Calculated properties

r2SCAN+U predicts that Ag3FeF7 in Cm has an E_f of -1.7 eV/atom.
DFT-r2SCAN gives Ti4CrRh3 in P4/mmm a magnetic ordering temperature in the mean-field approximation of 638 K and a paramagnetic Curie–Weiss temperature of 638 K.
DFT-r2SCAN gives ScPdAl4 in Cmcm an ε′(633 nm) of 0.04 and an optical dielectric constant (imaginary part, 633 nm) of 29.
r2SCAN+U predicts that LaFe2SnO6 in P1 has a Pugh ratio (K/G) of 2.53, a longitudinal sound velocity of 5.95 km s⁻¹, a transverse wave speed cT of 3.03 km s⁻¹, a Debye sound velocity vD of 3.39 km s⁻¹, a θD of 437 K and a minimum phonon thermal conductivity of 1.2 W/(m·K).
DFT-HSE06 gives SrZnMnF6 in P312 a calculated electronic band gap of 4.8 eV.
DFT-r2SCAN gives CuAuGa2O4 in P-6m2 a root-mean-square displacement of oxygen along the c axis at 298 K of 0.065 Å and an rms displacement of O perpendicular to c at 298 K of 0.071 Å.
DFT-r2SCAN predicts that Sc3RuZn8 in P3m1 has an unscreened intraband plasma energy of 2.30 eV, a smallest principal Drude plasma energy ħω_p of 1.87 eV, a lowest volume plasmon energy Ep of 13.88 eV, a solar absorptivity of the opaque material of 43 %, a fraction of daylight transmitted by a 10-nm-thick film of 25 % and a hyperbolic window width of 0.00 eV.
DFT-PBEsol gives La2YB10O19 in C2 (remark: without LO-TO splitting) a highest-frequency Γ mode without LO–TO splitting of 1411 cm^-1.
GW (G0W0@r2SCAN) gives Cu2B2SeS3 in C2 a Z_VBM of 0.74 and a spectral weight of the quasiparticle peak at the CBM of 0.79.
r2SCAN with spin–orbit coupling gives electron carriers in Ba4SeS3 in Cmmm a maximum power factor per unit relaxation time (PF/τ) at 300 K of 11 ×10¹⁰ W/(m K² s), a maximum power factor per unit relaxation time (PF/τ) at 600 K of 29 ×10¹⁰ W/(m K² s) and a maximum power factor per unit relaxation time (PF/τ) at 900 K of 53 ×10¹⁰ W/(m K² s).
DFT-r2SCAN predicts that Pb2Ti4O9F2 in C2/m has an EFG Vzz (Pb) of 9.48 ×10²¹ V/m², an EFG asymmetry parameter η at the Pb site of 0.58, an EFG Vzz (F) of 3.19 ×10²¹ V/m² and an EFG asymmetry parameter η at the F site of 0.40.
r2SCAN with spin–orbit coupling predicts that Co2RhIrSe8 in P2/m has a spin-only saturation magnetization μ₀M_s of 0.19 T.